At the r2SCAN meta-GGA level, hexagonal Co₇La₂ (No. 194) shows a DOS at EF of 1.00 per eV per atom.
At the r2SCAN meta-GGA level, rhombohedral AlGa₁₂Zn₇ (No. 148) shows a DOS at EF of 0.34 per eV per atom.
At the r2SCAN meta-GGA level, monoclinic InAu₂Mg (No. 6) shows a DOS at EF of 0.32 per eV per atom.
At the r2SCAN+rVV10 level, monoclinic La₆Ge₂PN (No. 14) shows a DOS at EF of 0.47 per eV per atom.